DFT results

Sr2InGa3 (Fmmm) was studied in r2SCAN meta-GGA, where its states at the Fermi level per eV per atom of its element (Sr 4d) equals 0.41, its states at the Fermi level per eV per atom of its element (In 5s) equals 0.007, its states at the Fermi level per eV per atom of its element (In 5p) equals 0.44, its states at the Fermi level per eV per atom of its element (Ga 4s) equals 0.007 and its states at the Fermi level per eV per atom of its element (Ga 4p) equals 0.37.
TlAgTiF6 (P3) was studied in r2SCAN meta-GGA, where its electrons per atom (filled shells, Ti 3d) equals 1.8, its band centre from the valence band top (filled shells, Ti 3d) equals -4.53 eV, its electrons per atom (filled shells, F 2p) equals 5.6 and its band centre from the valence band top (filled shells, F 2p) equals -3.37 eV.